Calculated properties

| Crystal | Symmetry | Method | Remark | Result |
|---|---|---|---|---|
| MgZnO2 | P-4m2 | PBEsol | - | unit cell volume 47.39 Å³; number of formula units Z 1 |
| Ca3ZrTi2O9 | P4/mmm | rigid-ion Morse (force field) | - | cell volume (15 atoms) 186.1 Å³ |
| BaPd3Ge | Imma | PBEsol | - | unit cell volume 423.5 Å³; number of atoms in the cell 20 |
| AgMoPO4F2 | P-1 | r²SCAN+rVV10 | - | conventional cell volume 263.7 Å³; number of atoms in the cell 18 |
| AlGaMgO4 | R3m | SevenNet-l3i5+D3(BJ) (machine-learned potential) | - | unit cell volume (hexagonal axes) 218.2 Å³; number of formula units Z 3; volume per atom 10.39 Å³ |
| AuAgCu2In2 | P-6m2 | PBEsol | - | conventional cell volume 102.6 Å³; number of formula units Z 1 |
| PdNiGeSi | Pm | PBE | - | unit cell volume 115.2 Å³; number of atoms in the cell 8 |
| YMo2Si2C | P4/mmm | SevenNet-l3i5 (machine-learned potential) | - | volume of the conventional unit cell (6 atoms) 93.55 Å³; volume per atom 15.59 Å³ |
| CaS2O6 | R3 | PBEsol+D3(BJ) | - | volume of the unit cell (hexagonal axes, 27 atoms) 439.6 Å³ |
| MgCdTe2 | R3m | PBEsol | - | conventional cell volume (hexagonal axes) 810.5 Å³; number of formula units Z 6; volume per atom 33.77 Å³ |
| YScCTe | P6_3mc | PBEsol | - | unit cell volume 156.7 Å³; number of atoms in the cell 8 |
| tetragonal WO3 | P4/nmm | PET-OMat-S (machine-learned potential) | doubtful | unit cell volume 114.8 Å³; number of atoms in the cell 8; volume per atom 14.35 Å³ |
| HfF4 | C2/c | r2SCAN | - | unit cell volume (Z = 12) 717.6 Å³ |
| BaP3 | C2/m | PBEsol | - | unit cell volume 382.4 Å³; number of formula units Z 4 |
| HfZr2WI12 | R-3m | PET-MAD-S 1.6 (machine-learned potential) | - | unit cell volume (hexagonal axes) 2193 Å³; number of atoms in the cell 48 |
| MnFeNi | I4mm | MEAM (force field) | - | unit cell volume (6 atoms) 70.64 Å³ |
| RbCu2TaSe4 | Ama2 | r²SCAN+rVV10 | - | cell volume V (32 atoms) 831.7 Å³; volume per atom 25.99 Å³ |
| Cs3GaSe3 | P21/c | r²SCAN+rVV10 | - | unit cell volume (Z = 4) 1035 Å³ |
| C14H10N4O4 | P-1 | r²SCAN+D3(BJ)-ATM | - | cell volume V (32 atoms) 327.2 Å³ |
| CaMn2Ge2 | I4/mmm | r2SCAN | - | cell volume 189.1 Å³; number of atoms in the cell 10; volume per atom 18.91 Å³ |
| HfIrGe | F-43m | PBE | - | unit cell volume 234.0 Å³; number of atoms in the cell 12 |
| Na2HgF4 | C2/m | HSE06 | - | volume of the conventional unit cell 213.4 Å³; number of formula units Z 2; volume per atom 15.24 Å³ |
| RuIrZnSn | P4mm | PBEsol | - | unit cell volume 59.47 Å³; number of formula units Z 1 |
| GaSe2 | P2_1/c | r²SCAN+rVV10 | - | unit cell volume 303.6 Å³; number of formula units Z 4 |
| Sr2NbZrO6 | P4/mmm | PBE | - | unit cell volume 139.8 Å³; number of formula units Z 1; volume per atom 13.98 Å³ |
| NaTaO2F2 | Pnc2 | r2SCAN | - | unit cell volume (Z = 2) 156.7 Å³; volume per atom 13.06 Å³ |
| ZrSnO4 | I-4m2 | r²SCAN+D3(BJ)-ATM | - | unit cell volume (Z = 2) 168.1 Å³; volume per atom 14.01 Å³ |
| CsAlSe2 | C2/c | r2SCAN | - | unit-cell volume 556.5 Å³; number of atoms in the cell 16; volume per atom 34.78 Å³ |
| Pr3BiO6 | R-3 | r2SCAN | - | unit cell volume (hexagonal axes) 1062 Å³; number of atoms in the cell 60; volume per atom 17.70 Å³ |
| LaCuRhGe2 | I-4m2 | r²SCAN+rVV10 | - | volume of the unit cell 184.1 Å³; number of formula units Z 2 |
| CoCu | R-3m | r2SCAN | - | unit cell volume (hexagonal axes) 132.8 Å³; number of formula units Z 6 |
| V3W13SnSb | I4mm | r2SCAN | - | unit-cell volume (36 atoms) 591.8 Å³ |